Simulation summary

According to DFT (PBEsol), HfRh3 [Pm-3m] has a minimum optical phonon frequency ω_min at the Γ point (imaginary modes negative) of 135.4 cm⁻¹.
At the r²SCAN+rVV10 level, Se on Br's site in orthorhombic CsPbBr3 [Pnma] shows a room-temperature spectral width of the acceptor emission of 0.49 eV and a HR factor of the defect of 72.8.
At the DFT (PBE) level, YbBiSb [#63] shows a volumetric mass density of 9.65 g/cc, a ΔE vs. competing phases of 19 meV/atom, a cohesive energy of 2.89 eV per atom and a N(EF) of 0.57 per eV per atom.
At the WC level, half-Heusler TaFeSb [F-43m] shows a heat of formation of -0.35 eV per atom.
At the PET-OMAD-S (machine-learned potential) level, pyrite-type OsSe₂ (remark: without LO-TO splitting) shows an ω_max(Γ) of 266 cm⁻¹.
According to r2SCAN meta-GGA, cubic inverse perovskite Ca₃GeO has a volumetric mass density of 3.34 g/cc, a ΔE vs. competing phases of -20 meV/atom and a cohesive energy of 4.34 eV per atom.
At the DFT-LDA level, LiCu₂Si [#225] shows a density of electronic states g(E) within roughly 0.2 eV on either side of the Fermi level of 0.214 states/eV per atom and a mean Fermi velocity ⟨vF⟩ of 10.86 10⁵ m/s.
At the r2SCAN meta-GGA level, MgCoGe [#62] shows a V/N of 14.6 A^3/atom.